| crystal | symmetry | system | theory | margin from the conduction edge up to the lowest empty d level by G0W0 from HSE06 [eV] |
|---|---|---|---|---|
| Co1 Fe2 Ge1 O6 | R3, rhombohedral | start: HSE06 | spin-polarised G0W0@HSE06 | 0.00 |